r2SCAN run on La4Bi2O9 (P1) finished: Frohlich constant for electrons = 3.87, electron polaron binding energy E_p = 225 meV, polaron mass for electrons = 4.3 m_0, hole Fröhlich coupling constant = 7.09, effective longitudinal optical phonon frequency = 55 meV
r2SCAN run on rhombohedral aluminum fluoride finished: Frohlich constant for electrons = 2.98, electron polaron binding energy E_p = 255 meV, polaron mass for electrons = 1.0 m_0, hole Fröhlich coupling constant = 9.44, effective longitudinal optical phonon frequency = 82 meV
r2SCAN run on PoO2 (Fm-3m) finished: Frohlich constant for electrons = 1.12, electron polaron binding energy E_p = 73 meV, polaron mass for electrons = 0.40 m_0, hole Fröhlich coupling constant = 2.01, binding energy of the hole polaron = 133 meV, m_pol (holes) = 1.6 m_0
r2SCAN run on Cs2K2TeO5 (P42/mnm) finished: Frohlich constant for electrons = 3.71, electron polaron binding energy E_p = 118 meV, polaron mass for electrons = 1.1 m_0, hole Fröhlich coupling constant = 23.7, effective longitudinal optical phonon frequency = 30 meV
r2SCAN run on ordered Mg₀.₅Hg₀.₅S (I-42d) finished: Frohlich constant for electrons = 1.08, electron polaron binding energy E_p = 29 meV, polaron mass for electrons = 0.26 m_0, hole Fröhlich coupling constant = 2.26, binding energy of the hole polaron = 62 meV
r2SCAN run on DyBi₂O₄Br (P4/mmm) finished: Frohlich constant for electrons = 1.40, electron polaron binding energy E_p = 62 meV, polaron mass for electrons = 0.34 m_0, hole Fröhlich coupling constant = 2.79, binding energy of the hole polaron = 128 meV, effective longitudinal optical phonon frequency = 44 meV
r2SCAN+rVV10 and r2SCAN run on ZnIn2Te4 (I-4) finished: Frohlich constant for electrons = 0.277, electron polaron binding energy E_p = 5.7 meV, polaron mass for electrons = 0.14 m_0, hole Fröhlich coupling constant = 0.492, binding energy of the hole polaron = 10 meV, m_pol (holes) = 0.43 m_0
r2SCAN run on K₂MgMo₂O₈·2H₂O (P-1) finished: Frohlich constant for electrons = 5.91, effective longitudinal optical phonon frequency = 56 meV